Simulation summary

r2SCAN+SOC run on Zr5Hg (P4/mmm) finished: volume of the unit cell = 135.9 Å³, number of formula units Z = 1
r2SCAN+rVV10 run on Cu2CdSiS4 (Pc, monoclinic) finished: volume of the unit cell = 302.8 Å³, number of formula units Z = 2
PBE run on pyrite-type osmium diselenide finished: volume of the unit cell = 216.7 Å³, number of formula units Z = 4
r2SCAN run on orthorhombic lead(II) chloride finished: volume of the unit cell (12 atoms) = 320.5 Å³, volume per atom = 26.71 Å³
MACE-MPA-0 (machine-learned potential) run on lead sesquioxide (Pb2O3) (P2_1/c, monoclinic) finished: volume of the unit cell = 328.0 Å³, number of atoms in the cell = 20
PBEsol run on BaPt2AsSb (P2_1/m, monoclinic) finished: volume of the unit cell (10 atoms) = 220.7 Å³
rev-vdW-DF2 run on YGa3 (Pm-3m) finished: volume of the unit cell = 76.80 Å³, number of formula units Z = 1
GFN1-xTB (tight binding) run on Ga3AlP2As2 (Cm) finished: volume of the unit cell (16 atoms) = 363.4 Å³
PBEsol run on LaScFe4 (F-43m, cubic) finished: volume of the unit cell = 356.5 Å³, number of formula units Z = 4
r2SCAN run on BaMnZnP2 (P4/nmm, tetragonal) finished: volume of the unit cell = 213.0 Å³, number of atoms in the cell = 10
PET-OMAD-S (machine-learned potential) run on InGa2P2Bi (Cm, monoclinic) finished: volume of the unit cell = 300.5 Å³, number of formula units Z = 2
PBE run on Ta3CN2 (Ama2, orthorhombic) finished: volume of the unit cell = 283.0 Å³, number of formula units Z = 4
PBEsol run on TiCo6Ge6 (P6/mmm, hexagonal) finished: volume of the unit cell = 161.8 Å³, number of formula units Z = 1
r2SCAN run on LuScGe2O7 (C2, monoclinic) finished: volume of the unit cell (22 atoms) = 284.2 Å³, volume per atom = 12.92 Å³
r2SCAN run on Cu6MnTiSb6F42 (R-3, rhombohedral) finished: volume of the unit cell (hexagonal axes) = 2456 Å³, number of atoms in the cell = 168
PBEsol run on cadmium metaarsenate (CdAs2O6) (P-31m, trigonal) finished: volume of the unit cell = 100.8 Å³, number of formula units Z = 1, volume per atom = 11.20 Å³
r2SCAN run on La4AgAuN (Cmcm, orthorhombic) finished: volume of the unit cell = 779.5 Å³, number of formula units Z = 4
HSE06 run on monocalcium aluminate-II finished: volume of the unit cell (56 atoms) = 704.5 Å³
PBE run on Cu2GaAlS4 (I-4, tetragonal) finished: volume of the unit cell = 303.8 Å³, number of formula units Z = 2
r2SCAN run on YInAl6O12 (P1) finished: volume of the unit cell = 215.4 Å³, number of formula units Z = 1
r2SCAN run on Ca5LaN4 (C2/m, monoclinic) finished: volume of the unit cell = 410.5 Å³, number of atoms in the cell = 20
HSE06 run on lithium cyanamide (Li2CN2) (I4/mmm, tetragonal) finished: volume of the unit cell (10 atoms) = 116.6 Å³
rev-vdW-DF2 run on TiPSe4 (P2/m, monoclinic) finished: volume of the unit cell = 131.9 Å³, number of atoms in the cell = 6, volume per atom = 21.98 Å³
r2SCAN+rVV10 run on GaIBr (P1, triclinic) finished: volume of the unit cell (6 atoms) = 219.6 Å³